Simulation summary

We ran PBE on M-type hexaferrite PbFe12O19 and found that its Fe spin moment is 3.56 μ_B and its O spin moment is 0.39 μ_B.

We ran r2SCAN+SOC on hole carriers in CdZn3S4 (P-43m, cubic) and found that its 300 K Seebeck coefficient when doped to 1e+18 carriers per cubic centimeter is 599 μV/K, its 300 K Seebeck coefficient when doped to 1e+19 carriers per cubic centimeter is 402 μV/K, its 300 K Seebeck coefficient when doped to 1e+20 carriers per cubic centimeter is 218 μV/K and its 300 K Seebeck coefficient when doped to 1e+21 carriers per cubic centimeter is 73 μV/K.

We ran HSE06 on a statistically disordered mixed crystal of MgZnSe (Mg fraction 0.5) (P63mc, hexagonal) and found that its calculated band gap with SOC is 2.90 eV and its calculated Eg bowing factor is 0.35 eV.

When Sc4GaAl3N8 (R3m) is calculated with r2SCAN+D3(BJ), the mh* (harmonic average over directions) is 0.547 m₀.

When Y6NiRh5 (Cmmm, orthorhombic) is calculated with r2SCAN, the ε2^inter(3 eV) is 10 and the ε2^inter(5 eV) is 8.4.

We ran r2SCAN on Sc3GeN (P4/mbm) and found that its bulk elastic modulus is 121 GPa.

When C7H7MgNO6 (C2/c, monoclinic) is calculated with r2SCAN+rVV10 shifted to the HSE06 gap, the RI (λ = 589 nm, ⊥ ab plane) is 1.50, the b-axis refractive index at 589 nm is 1.86 and the refractive index na at 589 nm is 1.86.

When Li3Nd2SmTe6 (C2/m) is calculated with r2SCAN+rVV10, the energy offset between the first and second valence bands is 0.08 eV.